Computed values

## CdInPS (R3m), electrons
HSE06 + spin-orbit coupling results
peak thermoelectric power factor per relaxation time at 300 K: 1.4 ×10¹⁰ W/(m K² s)
peak thermoelectric power factor per relaxation time at 600 K: 3.8 ×10¹⁰ W/(m K² s)
peak thermoelectric power factor per relaxation time at 900 K: 6.8 ×10¹⁰ W/(m K² s)

## Ag₃AsS₄ (P-43n), p-type carriers
r2SCAN + spin-orbit coupling results
remark: The undoped crystal's own electrons and holes change the coefficient by 10 μV/K or more up to 10¹⁸ per cm³ at 600 K and up to 10¹⁹ at 900 K, and the second set's often at heavier doping and lower temperature too. Those values, of which some even have their sign reversed, hang on the gap, and on giving electrons and holes the same relaxation time. r2SCAN usually makes a gap too narrow. HSE06 gives these bands a gap of 1.38 eV
peak thermoelectric power factor per relaxation time at 300 K: 26 ×10¹⁰ W/(m K² s)
peak thermoelectric power factor per relaxation time at 600 K: 48 ×10¹⁰ W/(m K² s)
peak thermoelectric power factor per relaxation time at 900 K: 58 ×10¹⁰ W/(m K² s)

## sphalerite-type CdTe, p-type carriers
r2SCAN + spin-orbit coupling results
remark: The undoped crystal's own electrons and holes change the coefficient by 10 μV/K or more up to 10¹⁸ per cm³ at 900 K, and the second set's often at heavier doping and lower temperature too. Those values hang on the gap, and on giving electrons and holes the same relaxation time. r2SCAN usually makes a gap too narrow. HSE06 gives these bands a gap of 1.28 eV
maximum PF/τ at 900 K with a Seebeck coefficient of at least 100 μV/K in magnitude: 33 ×10¹⁰ W/(m K² s)

## BiAgTe₂ (R-3m), electron carriers
r2SCAN + spin-orbit coupling results
remark: The undoped crystal's own electrons and holes change the coefficient by 10 μV/K or more up to 10²⁰ per cm³ at 300 K, up to 10²⁰ at 600 K and up to 10²⁰ at 900 K, and the second set's often at heavier doping and lower temperature too. Those values, of which some even have their sign reversed, hang on the overlap, and on giving electrons and holes the same relaxation time. r2SCAN can close a real gap. HSE06 gives these bands a gap of 0.15 eV
maximum PF/τ at 600 K with a Seebeck coefficient of at least 100 μV/K in magnitude: 50 ×10¹⁰ W/(m K² s)
maximum PF/τ at 900 K with a Seebeck coefficient of at least 100 μV/K in magnitude: 98 ×10¹⁰ W/(m K² s)

## K3Ta3O6(BO3)2 (P-62m), electrons
HSE06 + spin-orbit coupling results
peak thermoelectric power factor per relaxation time at 300 K: 4.9 ×10¹⁰ W/(m K² s)
peak thermoelectric power factor per relaxation time at 600 K: 14 ×10¹⁰ W/(m K² s)
peak thermoelectric power factor per relaxation time at 900 K: 26 ×10¹⁰ W/(m K² s)

## ThB₂O₅ (C2/c), p-type carriers
r2SCAN + spin-orbit coupling results
peak thermoelectric power factor per relaxation time at 300 K: 28 ×10¹⁰ W/(m K² s)
peak thermoelectric power factor per relaxation time at 600 K: 46 ×10¹⁰ W/(m K² s)

## MgSb₂F₁₂ (P-1), electron carriers
HSE06 + spin-orbit coupling results
peak thermoelectric power factor per relaxation time at 300 K: 3.6 ×10¹⁰ W/(m K² s)
peak thermoelectric power factor per relaxation time at 600 K: 9.8 ×10¹⁰ W/(m K² s)
peak thermoelectric power factor per relaxation time at 900 K: 17 ×10¹⁰ W/(m K² s)

## SrMgGe2O6 (C2/c), holes
r2SCAN + spin-orbit coupling results
remark: The holes are so heavy that they may hop rather than move in bands, which the calculation assumes
peak thermoelectric power factor per relaxation time at 300 K: 14 ×10¹⁰ W/(m K² s)
peak thermoelectric power factor per relaxation time at 600 K: 17 ×10¹⁰ W/(m K² s)
peak thermoelectric power factor per relaxation time at 900 K: 17 ×10¹⁰ W/(m K² s)

## Zn₄NaAs₃ (R-3m), electron carriers
HSE06 + spin-orbit coupling results
peak thermoelectric power factor per relaxation time at 300 K: 23 ×10¹⁰ W/(m K² s)
peak thermoelectric power factor per relaxation time at 600 K: 57 ×10¹⁰ W/(m K² s)
peak thermoelectric power factor per relaxation time at 900 K: 88 ×10¹⁰ W/(m K² s)

## BeCdTe₂ (Pmn2₁), electron carriers
r2SCAN + spin-orbit coupling results
peak thermoelectric power factor per relaxation time at 300 K: 11 ×10¹⁰ W/(m K² s)
peak thermoelectric power factor per relaxation time at 600 K: 37 ×10¹⁰ W/(m K² s)
peak thermoelectric power factor per relaxation time at 900 K: 70 ×10¹⁰ W/(m K² s)

## Bi3SbTe6 (R-3m), electrons
r2SCAN + spin-orbit coupling results
remark: The undoped crystal's own electrons and holes change the coefficient by 10 μV/K or more up to 10¹⁹ per cm³ at 300 K, up to 10¹⁹ at 600 K and up to 10²⁰ at 900 K, and the second set's often at heavier doping and lower temperature too. Those values, of which some even have their sign reversed, hang on the gap, and on giving electrons and holes the same relaxation time. r2SCAN usually makes a gap too narrow. HSE06 gives these bands a gap of 0.12 eV
peak thermoelectric power factor per relaxation time at 300 K: 6.9 ×10¹⁰ W/(m K² s)
peak thermoelectric power factor per relaxation time at 600 K: 19 ×10¹⁰ W/(m K² s)
peak thermoelectric power factor per relaxation time at 900 K: 31 ×10¹⁰ W/(m K² s)

## TmAgTe2 (P-421m), electrons
HSE06 results
peak thermoelectric power factor per relaxation time at 300 K: 10 ×10¹⁰ W/(m K² s)
peak thermoelectric power factor per relaxation time at 600 K: 37 ×10¹⁰ W/(m K² s)
peak thermoelectric power factor per relaxation time at 900 K: 70 ×10¹⁰ W/(m K² s)

## Re₂SbO₆ (C2/c), electron carriers
r2SCAN + spin-orbit coupling results
remark: The undoped crystal's own electrons and holes change the coefficient by 10 μV/K or more up to 10²¹ per cm³ at 300 K, up to 10²¹ at 600 K and up to 10²¹ at 900 K, and the second set's often at heavier doping and lower temperature too. Those values hang on the overlap, and on giving electrons and holes the same relaxation time. r2SCAN can close a real gap. HSE06 gives these bands no gap
peak thermoelectric power factor per relaxation time at 300 K: 0.84 ×10¹⁰ W/(m K² s)
peak thermoelectric power factor per relaxation time at 600 K: 1.8 ×10¹⁰ W/(m K² s)
peak thermoelectric power factor per relaxation time at 900 K: 1.8 ×10¹⁰ W/(m K² s)

## AgTmSi (P-62m), electron carriers
r2SCAN + spin-orbit coupling results
remark: The undoped crystal's own electrons and holes change the coefficient by 10 μV/K or more up to 10²⁰ per cm³ at 300 K, up to 10²¹ at 600 K and up to 10²¹ at 900 K, and the second set's often at heavier doping and lower temperature too. Those values hang on the overlap, and on giving electrons and holes the same relaxation time. r2SCAN can close a real gap. In the DFT code and without spin-orbit coupling, HSE06 gives these bands no gap
peak thermoelectric power factor per relaxation time at 300 K: 1.7 ×10¹⁰ W/(m K² s)
peak thermoelectric power factor per relaxation time at 600 K: 4.4 ×10¹⁰ W/(m K² s)
peak thermoelectric power factor per relaxation time at 900 K: 7.1 ×10¹⁰ W/(m K² s)

## Sr₆CuC₂N₇ (P2₁/c), electron carriers
r2SCAN + spin-orbit coupling results
peak thermoelectric power factor per relaxation time at 300 K: 7.9 ×10¹⁰ W/(m K² s)
peak thermoelectric power factor per relaxation time at 600 K: 19 ×10¹⁰ W/(m K² s)
peak thermoelectric power factor per relaxation time at 900 K: 30 ×10¹⁰ W/(m K² s)

## monoclinic AlNbO4 (C2/m), holes
r2SCAN + spin-orbit coupling results
peak thermoelectric power factor per relaxation time at 300 K: 15 ×10¹⁰ W/(m K² s)
peak thermoelectric power factor per relaxation time at 600 K: 25 ×10¹⁰ W/(m K² s)
peak thermoelectric power factor per relaxation time at 900 K: 29 ×10¹⁰ W/(m K² s)

## FeSbSe (P21/c), holes
r2SCAN + spin-orbit coupling results
remark: The undoped crystal's own electrons and holes change the coefficient by 10 μV/K or more up to 10¹⁹ per cm³ at 600 K and up to 10²⁰ at 900 K, and the second set's often at heavier doping and lower temperature too. Those values, of which some even have their sign reversed, hang on the gap, and on giving electrons and holes the same relaxation time. r2SCAN usually makes a gap too narrow
peak thermoelectric power factor per relaxation time at 300 K: 19 ×10¹⁰ W/(m K² s)
peak thermoelectric power factor per relaxation time at 600 K: 24 ×10¹⁰ W/(m K² s)
peak thermoelectric power factor per relaxation time at 900 K: 24 ×10¹⁰ W/(m K² s)

## ULi₆O₆ (R-3m), electron carriers
r2SCAN + spin-orbit coupling results
remark: The undoped crystal's own electrons and holes change the coefficient by 10 μV/K or more up to 10¹⁸ per cm³ at 900 K, and the second set's often at heavier doping and lower temperature too. Those values hang on the gap, and on giving electrons and holes the same relaxation time. r2SCAN usually makes a gap too narrow. HSE06 gives these bands a gap of 3.70 eV; The electrons are so heavy that they may hop rather than move in bands, which the calculation assumes
peak thermoelectric power factor per relaxation time at 300 K: 0.34 ×10¹⁰ W/(m K² s)
peak thermoelectric power factor per relaxation time at 600 K: 0.17 ×10¹⁰ W/(m K² s)
peak thermoelectric power factor per relaxation time at 900 K: 0.12 ×10¹⁰ W/(m K² s)

## RhAsSe (P2₁3), p-type carriers
HSE06 + spin-orbit coupling results
peak thermoelectric power factor per relaxation time at 300 K: 30 ×10¹⁰ W/(m K² s)
peak thermoelectric power factor per relaxation time at 600 K: 70 ×10¹⁰ W/(m K² s)
peak thermoelectric power factor per relaxation time at 900 K: 110 ×10¹⁰ W/(m K² s)

## Sn₅CaSe₆ (C2/m), p-type carriers
HSE06 + spin-orbit coupling results
maximum PF/τ at 300 K with a Seebeck coefficient of at least 100 μV/K in magnitude: 8.8 ×10¹⁰ W/(m K² s)

## CdSiAsP (Cc), holes
HSE06 + spin-orbit coupling results
peak thermoelectric power factor per relaxation time at 300 K: 21 ×10¹⁰ W/(m K² s)
peak thermoelectric power factor per relaxation time at 600 K: 47 ×10¹⁰ W/(m K² s)
peak thermoelectric power factor per relaxation time at 900 K: 63 ×10¹⁰ W/(m K² s)

## Ag2AuPS4 (Fmm2), holes
HSE06 + spin-orbit coupling results
maximum PF/τ at 300 K with a Seebeck coefficient of at least 100 μV/K in magnitude: 14 ×10¹⁰ W/(m K² s)

## Ag2Ga2TeS3 (C2), electrons
r2SCAN + spin-orbit coupling results
peak thermoelectric power factor per relaxation time at 300 K: 1.6 ×10¹⁰ W/(m K² s)
peak thermoelectric power factor per relaxation time at 600 K: 4.2 ×10¹⁰ W/(m K² s)
peak thermoelectric power factor per relaxation time at 900 K: 7.6 ×10¹⁰ W/(m K² s)

## half-Heusler PdYSb, p-type carriers
HSE06 + spin-orbit coupling results
peak thermoelectric power factor per relaxation time at 300 K: 3.9 ×10¹⁰ W/(m K² s)
peak thermoelectric power factor per relaxation time at 600 K: 12 ×10¹⁰ W/(m K² s)
peak thermoelectric power factor per relaxation time at 900 K: 25 ×10¹⁰ W/(m K² s)

## Rb2U3O8(TeO3)2 (P-1), electrons
r2SCAN + spin-orbit coupling results
remark: The electrons are so heavy that they may hop rather than move in bands, which the calculation assumes
peak thermoelectric power factor per relaxation time at 300 K: 2.3 ×10¹⁰ W/(m K² s)
peak thermoelectric power factor per relaxation time at 600 K: 2.6 ×10¹⁰ W/(m K² s)
peak thermoelectric power factor per relaxation time at 900 K: 2.4 ×10¹⁰ W/(m K² s)

## Y₂P₄O₁₃ (C222₁), p-type carriers
HSE06 + spin-orbit coupling results
peak thermoelectric power factor per relaxation time at 300 K: 8.0 ×10¹⁰ W/(m K² s)
peak thermoelectric power factor per relaxation time at 600 K: 9.8 ×10¹⁰ W/(m K² s)
peak thermoelectric power factor per relaxation time at 900 K: 9.3 ×10¹⁰ W/(m K² s)

## BaCaAl4O8 (P-31m), electrons
r2SCAN + spin-orbit coupling results
maximum PF/τ at 900 K with a Seebeck coefficient of at least 100 μV/K in magnitude: 13 ×10¹⁰ W/(m K² s)

## Cu₃PSe₄ (I-42m), electron carriers
HSE06 + spin-orbit coupling results
peak thermoelectric power factor per relaxation time at 300 K: 6.1 ×10¹⁰ W/(m K² s)
peak thermoelectric power factor per relaxation time at 600 K: 16 ×10¹⁰ W/(m K² s)
peak thermoelectric power factor per relaxation time at 900 K: 29 ×10¹⁰ W/(m K² s)

## pentahydrite (MgSO₄·5H₂O), electron carriers
r2SCAN + spin-orbit coupling results
peak thermoelectric power factor per relaxation time at 300 K: 3.0 ×10¹⁰ W/(m K² s)
peak thermoelectric power factor per relaxation time at 600 K: 8.5 ×10¹⁰ W/(m K² s)
peak thermoelectric power factor per relaxation time at 900 K: 15 ×10¹⁰ W/(m K² s)

## AlAg₂BS₄ (I-4), electron carriers
HSE06 + spin-orbit coupling results
maximum PF/τ at 300 K with a Seebeck coefficient of at least 100 μV/K in magnitude: 2.5 ×10¹⁰ W/(m K² s)
maximum PF/τ at 600 K with a Seebeck coefficient of at least 100 μV/K in magnitude: 12 ×10¹⁰ W/(m K² s)
maximum PF/τ at 900 K with a Seebeck coefficient of at least 100 μV/K in magnitude: 35 ×10¹⁰ W/(m K² s)

## AlZnAsSe (R3m), p-type carriers
r2SCAN + spin-orbit coupling results
peak thermoelectric power factor per relaxation time at 300 K: 7.6 ×10¹⁰ W/(m K² s)
peak thermoelectric power factor per relaxation time at 600 K: 28 ×10¹⁰ W/(m K² s)
peak thermoelectric power factor per relaxation time at 900 K: 56 ×10¹⁰ W/(m K² s)

## MgCaGe (P-62m), electron carriers
HSE06 + spin-orbit coupling results
maximum PF/τ at 300 K with a Seebeck coefficient of at least 100 μV/K in magnitude: 1.8 ×10¹⁰ W/(m K² s)